DFT (r2SCAN) gives Mg₃MnCo₂ in Fd3̄m an intraband plasma frequency of 1.49 eV, a Fermi velocity vF (rms) of 1.43 ×10⁵ m/s and an interconnect figure of merit ρλ of 35.6 ×10⁻¹⁶ Ω m². r2SCAN+rVV10 shifted to the HSE06 gap gives P2S3 in Pmn21 a direct absorption onset at α = 1 μm⁻¹ of 3.30 eV, a computed absorption onset relative to the band gap of 0.11 eV, a direct absorption onset at α = 10 μm⁻¹ of 3.63 eV, a direct contribution to the absorption coefficient at 589 nm of 0.00 per μm and an ideal solar cell efficiency for a 0.5 μm thick absorber with direct absorption only of 2.2 %. hybrid DFT (HSE06) predicts that RbAgCdCl₄ in P2₁/m has a computed band gap of 3.78 eV. r2SCAN+U gives the (100) surface of YMnAlO5 in Pbam (ending in 2 O over Y) a surface relaxation Δz of the outer O atoms (relative to the slab center, outward positive) of -0.03 angstrom. r2SCAN+U, at the ground state's structure predicts that YSeBr in Pmmn has an estimated energy of the trivalent cerium 5d state below the bottom of the conduction band of 0.28 eV. rVV10 gives SbP₃O₄F₄ in P1 a bulk modulus of 17 GPa. DFT (r2SCAN) predicts that TiIr₂Al₈ in Immm has a bare Drude plasma energy of 3.34 eV, a smallest eigenvalue of the unscreened plasma frequency tensor of 2.15 eV, a lowest volume plasmon energy Ep of 18.69 eV, an absorptance averaged over the solar spectrum in the opaque limit of 49 %, a visible transmittance T_vis at a film thickness of 10 nm of 25 % and a hyperbolic bandwidth of 0.17 eV. r2SCAN+rVV10 gives VBi in Pmma a magnetization of 0.018 T and a spin polarization P at the Fermi energy of -9 %. DFT (r2SCAN) gives Bi2Ru2O7 in Fd-3m a formation enthalpy of -1.23 eV/atom. DFT (r2SCAN) gives Ba₈NiAu₃ in C222 a D(EF) of 0.74 per eV per atom. MS2 gives CdO in Fm3̄m (-1.5% (110) biaxial strain) a density of states within about 0.2 eV of the Fermi energy of 0.169 states/eV per atom, a mean Fermi speed of 2.249 10⁵ m/s, a total energy per atom referenced to zero strain of 3.625 meV/atom and an average in-plane stress (σxx + σyy)/2 (tensile > 0) of -3.072 GPa. DFT (r2SCAN) gives CaRhNiGe₂ in I4̄m2 (at the lattice parameters of CaRhNiSi₂) a density of states within about 0.2 eV of the Fermi energy of 0.560 states/eV per atom. DFT (r2SCAN) gives Sc₃NiCu₂Zn₃ in P6̄2m a 11 component of the elastic stiffness tensor in Voigt notation of 147 GPa, a 12 component of the elastic stiffness tensor in Voigt notation of 74.1 GPa, a 13 component of the elastic stiffness tensor in Voigt notation of 94.6 GPa, a 33 component of the elastic stiffness tensor in Voigt notation of 111 GPa and a 44 component of the elastic stiffness tensor in Voigt notation of 51.0 GPa. r2SCAN+rVV10 gives CrTaTe₄ in C2/m (remark: metallic, and in good metals electrons carry most of the heat) a Pugh's ductility index (B/G) of 1.55, a vl of 2.73 km/s, a S-wave velocity VS of 1.61 km/s, an average acoustic velocity of 1.78 km/s, a characteristic Debye temperature Θ of 176 K and a κ_min of 0.36 W m-1 K-1. DFT (r2SCAN) gives Au5Sn in R32 a bulk modulus of 130 GPa. r2SCAN+SOC predicts that free carriers (electrons) in PtGeSeS₂ in C2/m has a (S²σ/τ)_max at T = 600 K of 20 ×10¹⁰ W/(m K² s). DFT (r2SCAN) predicts that CsKAgSb in Ama2 has a computed band gap of 1.57 eV. hybrid DFT (HSE06) predicts that Cs3TaF8 in P63mc has a computed smallest valence-to-conduction band separation at the same k-point of 6.20 eV, a computed band gap with SOC of 6.11 eV and a computed Eg^dir (with SOC) of 6.11 eV. DFT (r2SCAN) predicts that Ca₈Cu₂In in C2/m has an ε2 at 3 eV excluding the intraband (Drude) term of 3.6 and an ε2 at 5 eV excluding the intraband (Drude) term of 3.2. r2SCAN shifted to the HSE06 gap predicts that ordered Cs₀.₄Na₀.₆H in C2/m has a refractive index n (λ → ∞) of 1.68, an optical dielectric constant of 2.81, a refractive index at a wavelength of 589 nm of 1.73, a birefringence in the long-wavelength limit of 0.018, a birefringence Δn at 589 nm of 0.021 and an Abbe number Vd of 18. r2SCAN+D3(BJ) gives C9H8ClNO3 in P-1 (at 6 GPa) (remark: doubtful: the cell isn't fully relaxed) a hole effective mass (harmonic mean over directions) of 3.647 m_e. r2SCAN+rVV10 predicts that RbAcSn2Cl8 in P-1 has a mean atomic volume of 28.2 Å³ per atom. r2SCAN+rVV10 gives LiPaBr₄ in C2/m a computed band gap of 0.56 eV. DFT (r2SCAN) predicts that Sc₃ZrC₂S₂ in P3m1 has an intraband plasma frequency of 3.08 eV, a Fermi velocity vF (rms) of 4.49 ×10⁵ m/s, an interconnect figure of merit ρλ of 24.5 ×10⁻¹⁶ Ω m², an ωp,min of 0.84 eV, an ωp,max of 3.72 eV and a best-axis ρλ of 17.1 ×10⁻¹⁶ Ω m². DFT (r2SCAN) gives Sc11Ir4Al9 in Cmmm a perceptual lightness L* of 77, a CIELAB a* (+ red, − green) of 1, a b* of 0.00 and a CIELAB chroma C* of 1. DFT (r2SCAN) gives Pd₆Pt₂Bi in C2/m a N(EF) with SOC of 1.01 per eV per atom. hybrid DFT (HSE06) predicts that ordered AlSb₀.₅As₀.₅ in Cmmm has a computed band gap of 1.58 eV. r2SCAN+rVV10 shifted to the HSE06 gap gives TlHg₂AlBr₄ in P1 a computed absorption onset relative to the band gap of 0.17 eV, a direct absorption onset at α = 10 μm⁻¹ of 2.91 eV, a direct contribution to the absorption coefficient at 589 nm of 0.00 per μm and an ideal solar cell efficiency for a 0.5 μm thick absorber with direct absorption only of 7.6 %. hybrid DFT (HSE06) gives the Mg–Al complex (Mg_Ti–Al_Ti) in rutile (TiO₂) (remark: sensitive to the host's soft mode; the host may rearrange around Al_Ti–Mg_Ti(+1)) a total magnetic moment in charge state +1 of 2 μ_B. r2SCAN+SOC predicts that free carriers (electrons) in matlockite-type SrClF has a thermoelectric power (TEP) at 600 K with doping of 1e+18 per cubic centimetre of -512 μV/K, a thermoelectric power (TEP) at 600 K with doping of 1e+19 per cubic centimetre of -316 μV/K and a thermoelectric power (TEP) at 600 K with doping of 1e+20 per cubic centimetre of -138 μV/K. DFT (r2SCAN) predicts that Nb₅Si₂Sb in I4/mcm has a formation enthalpy of -0.60 eV/atom. r2SCAN with HSE06 band edges predicts that F on O's site in inverse spinel MgGa2O4 in Imma (site 8h at 0 0.01 0.24) has a transition level ε(1+/0) measured from the VBM of 4.51 eV and a donor ionization energy (1+/0) of 0.04 eV.